DFT (r2SCAN) predicts that the Dy-Ni-Al compound DyNiAl2 (Cmcm, #63) has a width of the hyperbolic frequency range of 0.00 eV and an average interband ε₂ between 800 and 2500 nm of 26.
r²SCAN + SOC predicts that Sr2Zn3O5 (Immm) (remark: The undoped crystal's own electrons and holes change the coefficient by 10 μV/K or more up to 10¹⁸ per cm³ at 900 K, and the second set's often at heavier doping and lower temperature too. Those values hang on the gap, and on giving electrons and holes the same relaxation time. r2SCAN usually makes a gap too narrow. HSE06 gives these bands a gap of 2.01 eV) has an intrinsic Seebeck coefficient at 600 K with DOS scattering of -813 uV/K and an intrinsic Seebeck coefficient at 900 K with DOS scattering of -546 uV/K.
hybrid DFT (HSE06) gives In2Ra3O5F2 (I4/mmm, #139) a theoretical E_g^dir of 3.75 eV.
DFT (r2SCAN) gives Rb3B12H12At (R-3m, #166) an energy above hull (E_hull) of 6 meV atom⁻¹, a D_calc of 2.74 g/cm3 and a ΔE_f with SOC of -0.482 eV/atom.
hybrid DFT (HSE06) predicts that SrBiO2I (Cmcm) has a theoretical E_g^dir of 4.27 eV, a theoretical band-gap energy (incl. SOC) of 3.69 eV and a theoretical smallest direct gap including spin–orbit coupling (SOC) of 3.84 eV.
hybrid DFT (HSE06) gives the bismuth chromium tin oxide BiCrSnO6 (P4_2nm, #102) a max abs(m) in Cr atomic spheres of 2.46 μ_B.
DFT-PBEsol predicts that the Hf-Ni-Zn compound HfNiZn2 (F-43m, #216) (constrained to the HfPdZn2 lattice) (remark: doubtful: differences from other cells or methods may come from unequal k-meshes, smearings or other settings; without LO-TO splitting) has a highest optical phonon frequency at Γ of 178 cm⁻¹.
PBEsol+DMFT gives the Ru-Ni-Ag compound Ru2Ni3Ag (P4/mmm, #123) (constrained to the Fe2Ni3Ag lattice) a maximum PM-phase persistent d-shell moment of 0.192 μ_B, a largest instantaneous d-shell moment m_inst of 1.566 μ_B and a quasiparticle mass enhancement of 1.412.
hybrid DFT (HSE06) gives the (100) facet of yttrium nitrate (P2_1/c, #14) (O-terminated, with O and N beneath, from the bulk band edges) a surface electron affinity of 4.2 eV.
r²SCAN with HSE06 band edges predicts that Ga(Bi) in calcium bismuth gallium oxide Ca2BiGaO6 (P2_1/c, #14) has a (+2/+1) charge transition level above the VBM of 0.99 eV, a (+2/+1) charge transition level below the CBM of 1.76 eV, a (+1/0) charge transition level above the VBM of 1.44 eV, a (+1/0) charge transition level below the CBM of 1.30 eV, a (0/-2) charge transition level above the VBM of 1.61 eV and a (0/-2) charge transition level below the CBM of 1.13 eV.
hybrid DFT (HSE06) gives the Al(Ge)–Si(Ge) pair in diamond-cubic germanium a net spin moment at charge -1 of 0 μ_B.
DFT (r2SCAN) predicts that the La-Co compound La3Co4 (Immm, #71) has a number of 5d electrons per lanthanum atom in filled states of 2.3, a centroid of the occupied La 5d PDOS (E_F = 0) of -1.93 eV, a number of 4f electrons per lanthanum atom in filled states of 0.2, a centroid of the occupied La 4f PDOS (E_F = 0) of -1.45 eV, a number of 3d electrons per cobalt atom in filled states of 7.8 and a centroid of the occupied Co 3d PDOS (E_F = 0) of -2.23 eV.
DFT (r2SCAN) gives the (11-21) surface of Ca6Sn2Ge (P-62m) (ending in CaGe over Ca and, on the other side, ending in 2 Sn over 2 Ca) a mean E_surf of 0.72 J/m^2 and a mean tensile surface stress τ (in-plane average) of 0.3 N/m.
r²SCAN+rVV10 predicts that Rb4AgPu3S8 (R-3m) has a nearest-neighbour bond length d(Pu–S) of 2.73 Å, a nearest-neighbour bond length d(Ag–S) of 2.86 Å and a nearest-neighbour bond length d(Rb–S) of 3.23 Å.
r²SCAN + SOC predicts that the Fe-Rh compound Fe3Rh (Fm-3m, #225) has a Rh orbital magnetic moment (spin quantization axis along a) of 0.052 μ_B.
DFT (r2SCAN) predicts that PTe2O7 (Pca2_1, #29) has a ΔE_f of -1.4 eV/atom.
DFT (r2SCAN) gives the Mn-Pd-Au compound MnPd4Au3 (I4/mmm, #139) a real part of the dielectric constant at a wavelength of 633 nm of -5.8 and an ε_2 at 633 nm of 20.
DFT (r2SCAN) gives the La-Sc-Mg compound La3ScMg4 (P4/mmm, #123) (remark: metallic, and in good metals electrons carry most of the heat) a bulk-to-shear modulus ratio of 1.86, a P-wave velocity V_P of 3.91 km/s, a transverse sound velocity of 2.19 km/s, an average sound speed v_avg of 2.43 km/s, a Debye temperature T_D of 235 K and a minimum lattice thermal conductivity of 0.48 W/mK.
DFT (r2SCAN) predicts that MgTiPtCu (F-43m) has a stiffness coefficient c11 of 179 GPa, a stiffness coefficient c12 of 126 GPa and a stiffness coefficient c44 of 85.0 GPa.
r²SCAN+rVV10 shifted to the HSE06 gap gives the thallium calcium tin chloride Tl2CaSnCl6 (R3, #146) an E_onset (direct absorption, α = 1/μm) of 4.17 eV, a theoretical energy difference ΔE (absorption onset minus band gap) of 0.16 eV, an E_onset (direct absorption, α = 10/μm) of 4.51 eV, a 589 nm absorption coefficient due to k-conserving transitions of 0.00 per μm and an ideal solar conversion efficiency of a 0.5 micron thick PV cell without phonon-assisted absorption of 0.0 %.
DD-RSH-CAM predicts that sinoite (disilicon dinitride oxide) has a theoretical band gap of 8.3 eV.
r²SCAN + SOC predicts that the Mn-Ir-Ga compound MnIr2Ga4 (R-3m, #166) has a magnetic anisotropy energy density of -2.11 MJ/m³, an E_MCA of -1.4 meV per magnetic atom and a spin magnetisation of 0.38 T.
DFT (r2SCAN) gives the Mn-Ir compound MnIr5 (Cm, #8) a stiffness coefficient c11 of 528 GPa, a stiffness coefficient c12 of 179 GPa, a stiffness coefficient c13 of 234 GPa, a stiffness coefficient c22 of 575 GPa, a stiffness coefficient c23 of 182 GPa and a stiffness coefficient c33 of 469 GPa.
DFT (r2SCAN) gives H4SnNI3 (R3, #146) (constrained to the H4SnNBr3 lattice) a lowest zone-center optical phonon frequency (negative if imaginary) of 33.52 cm⁻¹.